Computed values

r2SCAN run on Sc2Pd3Al9 in C2/c finished: nearest-neighbour bond length d(Pd–Al) = 2.49 Å, nearest-neighbour bond length d(Sc–Al) = 2.95 Å
r2SCAN run on TaZn8 in I4/mmm, no. 139 finished: NN Zn–Zn separation = 2.62 Å, nearest-neighbour bond length d(Ta–Zn) = 2.77 Å
r2SCAN run on La2RuAg in Amm2, no. 38 finished: nearest-neighbour bond length d(La–Ru) = 2.34 Å, nearest-neighbour bond length d(Ru–Ag) = 3.11 Å
r²SCAN+rVV10 run on Ac2GeI2 in P-3m1 finished: nearest-neighbour bond length d(Ac–Ge) = 3.19 Å, nearest-neighbour bond length d(Ac–I) = 3.42 Å
r2SCAN run on Ca2RuIrGe2 in Ibam, no. 72 finished: nearest-neighbour bond length d(Ru–Ge) = 2.47 Å, nearest-neighbour bond length d(Ir–Ge) = 2.52 Å, nearest-neighbour bond length d(Ca–Ir) = 3.01 Å
r2SCAN run on Ca2Ir3In5 in Cmc21 finished: nearest-neighbour bond length d(Ir–In) = 2.67 Å, nearest-neighbour bond length d(Ca–Ir) = 2.86 Å
r2SCAN run on Pd8PtGe2 in C2/m, no. 12 finished: nearest-neighbour bond length d(Pd–Ge) = 2.43 Å, nearest-neighbour bond length d(Pd–Pt) = 2.65 Å
r2SCAN run on Na3NdBi2S6 in C2/m, no. 12 finished: nearest-neighbour bond length d(Bi–S) = 2.83 Å, nearest-neighbour bond length d(Nd–S) = 2.85 Å, nearest-neighbour bond length d(Na–S) = 2.90 Å
r²SCAN+rVV10 run on Rb2KZnBr5 in I4/mcm, no. 140 finished: nearest-neighbour bond length d(Zn–Br) = 2.39 Å, nearest-neighbour bond length d(Rb–Br) = 3.35 Å, nearest-neighbour bond length d(K–Br) = 3.69 Å
r²SCAN+rVV10 run on Tl3CeAc2Se6 in C2/m, no. 12 finished: nearest-neighbour bond length d(Ce–Se) = 3.00 Å, nearest-neighbour bond length d(Ac–Se) = 3.10 Å, nearest-neighbour bond length d(Tl–Se) = 3.32 Å
r2SCAN run on KNa3Au2As2 in Pm, no. 6 finished: nearest-neighbour bond length d(Au–As) = 2.50 Å, nearest-neighbour bond length d(Na–As) = 2.98 Å, nearest-neighbour bond length d(K–As) = 3.17 Å
r²SCAN+rVV10 run on Cs2RbLaCl6 in C2/m finished: nearest-neighbour bond length d(La–Cl) = 2.78 Å, nearest-neighbour bond length d(Rb–Cl) = 3.16 Å, nearest-neighbour bond length d(Cs–Cl) = 3.46 Å